## Sr<sub>2</sub>Pt<sub>2</sub>Zn<sub>3</sub> [C2/m, #12]
r²SCAN results
avg. Bader charge (Sr): 1.34 e
avg. Bader charge (Pt): -1.40 e
avg. Bader charge (Zn): 0.04 e

## KCo<sub>2</sub>Se<sub>2</sub> [I4/mmm, #139]
r²SCAN results
avg. Bader charge (K): 0.81 e
avg. Bader charge (Co): 0.54 e
avg. Bader charge (Se): -0.94 e